trigonal BaAg2SnSb2 (barium silver tin antimonide) (P-3m1, no. 164)
functional: r2SCAN+rVV10
plasma frequency ω_p: 1.14 eV
rms electron group velocity at E_F: 4.80 ×10⁵ m/s
ρλ: 191 ×10⁻¹⁶ Ω m²
minimum plasma frequency: 1.00 eV
maximum plasma frequency: 1.20 eV
electrical resistivity times electron mean free path (ρ·λ) for transport along the best axis: 170 ×10⁻¹⁶ Ω m²

monoclinic Y5Pt2Ge5 (yttrium platinum germanide) (C2/m, no. 12)
functional: r²SCAN
plasma frequency ω_p: 2.60 eV
rms electron group velocity at E_F: 4.24 ×10⁵ m/s
ρλ: 32.9 ×10⁻¹⁶ Ω m²
minimum plasma frequency: 1.64 eV
maximum plasma frequency: 3.08 eV
electrical resistivity times electron mean free path (ρ·λ) for transport along the best axis: 23.8 ×10⁻¹⁶ Ω m²